First-principles data

| Formula | Symmetry | Case | Theory | Remark | Result |
|---|---|---|---|---|---|
| 2H-WS₂ | - | V(W)-Re(W) associate | DFT-HSE06 | Re_W–v_W(-3) may not be converged; the donor level of Re_W is probably too deep; v_W(-3) may not be converged | Eb for EF at the CBM (positive = bound) 1.27 eV |
| orthorhombic CaIrIn | Pnma | - | DFT-r2SCAN | - | Ca-site Vzz 1.53 ×10²¹ V/m²; ηQ(Ca) 0.35; unsigned quadrupole coupling constant (QCC) of Ca 1.51 MHz; highest pure quadrupole resonance frequency of calcium 0.319 MHz; In-site Vzz -6.53 ×10²¹ V/m²; ηQ(In) 0.47 |
| CoWO3F2 | Cmcm | - | r2SCAN+U | - | net magnetic moment μ 0.00 μB per atom |
| rhombohedral Nb₂Mo₃ | R3̄m | P = 4 GPa | DFT-PBEsol | - | frequency of the lowest Γ-point optical mode (negative values denote imaginary frequencies) 203.6 cm⁻¹ |
| rhombohedral Tl₂U₃NpO₁₂ | R3̄m | - | DFT-r2SCAN | - | E_hull 72 meV per atom; cohesive energy (E_coh) 6.17 eV atom⁻¹; mass density 7.14 g/cm³; SOC-corrected formation energy -2.927 eV atom⁻¹ |
| Sc3BiS6 | P21/m | (010) surface, 5.6 Å film | PET-MAD-S 1.6 (machine-learned potential) | - | specific surface energy 0.79 J/m^2 |
| orthorhombic Ca₅SiO₄(PO₄)₂ | P2₁2₁2₁ | - | DFT-r2SCAN | - | enthalpy of formation -3.22 eV atom⁻¹ |
| monoclinic Mg₂Hg₂Te₃Se | Cm | - | DFT-HSE06 | - | mass density 5.800 g/cm³; mean NN distance 2.716 angstrom; a 15.01 angstrom; lattice parameter b 4.540 angstrom; c-axis length 7.785 angstrom; angle between the a and c axes of the conventional cell 100.3 degrees |